Computed values

Calculations on S on the F site in barium hexafluoroplumbate(IV) (BaPbF₆) (space group #148) (in the growth that favours it most) with r²SCAN with HSE06 band edges (remark: further charges may be stable) yield an E_form at the VBM (q = +1) of 4.69 eV, an E_form at the VBM (q = 0) of 8.06 eV and an E_form at the VBM (q = -1) of 12.17 eV.
With r²SCAN with HSE06 band edges, we obtain for Al on Zn's site in RbNaZn2P2 (space group P-3m1) (in the growth that favours it most) an E_form at the VBM (q = +1) of -0.18 eV.
Calculations on a S-on-Bi antisite in thallium bismuth disulfide (TlBiS₂) (space group #166) (in the growth that favours it most) with r²SCAN+rVV10 with HSE06 band edges yield an E_form at the VBM (q = +1) of 1.21 eV, an E_form at the VBM (q = 0) of 1.36 eV and an E_form at the VBM (q = -1) of 1.57 eV.
Calculations on a vanadium vacancy in VK₃O₃S (space group #11) (in the growth that favours it most) with r²SCAN with HSE06 band edges (remark: further charges may be stable) yield an E_form at the VBM (q = +1) of -1.25 eV and an E_form at the VBM (q = 0) of 1.79 eV.